{"compound": "ordered Mg₀.₇₅Zn₀.₂₅O", "space_group": "Cm, No. 8", "system": "Znᵢ", "method": "r2SCAN with HSE06 band edges", "remark": "further charges may be stable", "unpaired-electron count n_unp at a net charge of +2": 0.00, "unpaired-electron count n_unp at a net charge of +1": 1, "unpaired-electron count n_unp at a net charge of 0": 0.00}
{"compound": "Pb₃ZrTi₂O₉", "space_group": "Cm, No. 8", "system": "Vac(Zr)", "method": "r2SCAN with HSE06 band edges", "unpaired-electron count n_unp at a net charge of +1": 1, "unpaired-electron count n_unp at a net charge of 0": 2, "unpaired-electron count n_unp at a net charge of -4": 0.00}
{"compound": "spinel AgIn₅S₈", "system": "Mn(In), 16e site (0.63, 0.63, 0.63)", "method": "r2SCAN with HSE06 band edges", "unpaired-electron count n_unp at a net charge of +1": 3, "unpaired-electron count n_unp at a net charge of 0": 4}
{"compound": "Ba3Sc4O9", "space_group": "R-3m", "system": "O vacancy, site 18h at 0.16 0.84 0.78", "method": "r2SCAN with HSE06 band edges", "remark": "further charges may be stable", "unpaired-electron count n_unp at a net charge of +2": 0.00, "unpaired-electron count n_unp at a net charge of +1": 1, "unpaired-electron count n_unp at a net charge of 0": 0.00}
{"compound": "K₇BaY₂B₁₅O₃₀", "space_group": "R32, No. 155", "system": "Zr(Y)", "method": "r2SCAN with HSE06 band edges", "remark": "further charges may be stable", "unpaired-electron count n_unp at a net charge of +1": 0.00, "unpaired-electron count n_unp at a net charge of 0": 1}
{"compound": "PbUO4", "space_group": "Pbcm", "system": "Fe on U's site", "method": "r2SCAN with HSE06 band edges", "remark": "further charges may be stable", "unpaired-electron count n_unp at a net charge of -1": 3, "unpaired-electron count n_unp at a net charge of -2": 4, "unpaired-electron count n_unp at a net charge of -3": 5, "unpaired-electron count n_unp at a net charge of -4": 4}
{"compound": "Ti₂FePtSb₂", "space_group": "I-42d, No. 122", "system": "N(Sb)", "method": "r2SCAN with HSE06 band edges", "unpaired-electron count n_unp at a net charge of +2": 0.00, "unpaired-electron count n_unp at a net charge of +1": 3, "unpaired-electron count n_unp at a net charge of 0": 2, "unpaired-electron count n_unp at a net charge of -2": 0.00}
{"compound": "Ag₂SeO₃", "space_group": "P2₁/c, No. 14", "system": "F(O), 4e site (0.31, 0.22, 0.81)", "method": "r2SCAN with HSE06 band edges", "unpaired-electron count n_unp at a net charge of +1": 0.00, "unpaired-electron count n_unp at a net charge of 0": 1, "unpaired-electron count n_unp at a net charge of -1": 0.00}
{"compound": "Ba₂GeP₂", "space_group": "P2₁/c, No. 14", "system": "C(P), 4e site (0.24, 0.6, 0.66)", "method": "r2SCAN+rVV10 with HSE06 band edges", "unpaired-electron count n_unp at a net charge of +1": 0.00, "unpaired-electron count n_unp at a net charge of 0": 1, "unpaired-electron count n_unp at a net charge of -1": 0.00}
{"compound": "Zn2TeS", "space_group": "Cm", "system": "S on Zn's site, site 2a at 0.23 0 0.75", "method": "r2SCAN with HSE06 band edges", "unpaired-electron count n_unp at a net charge of +1": 1, "unpaired-electron count n_unp at a net charge of 0": 0.00, "unpaired-electron count n_unp at a net charge of -1": 1, "unpaired-electron count n_unp at a net charge of -2": 0.00}
{"compound": "B-Ta2O5", "space_group": "C2/c", "system": "Cl on O's site, site 4e at 0 0.1 0.25", "method": "r2SCAN with HSE06 band edges", "remark": "further charges may be stable", "unpaired-electron count n_unp at a net charge of +1": 0.00, "unpaired-electron count n_unp at a net charge of 0": 1}
{"compound": "NaCl-type SrO", "system": "Vac(Sr)", "method": "r2SCAN with HSE06 band edges", "unpaired-electron count n_unp at a net charge of -1": 1, "unpaired-electron count n_unp at a net charge of -2": 0.00}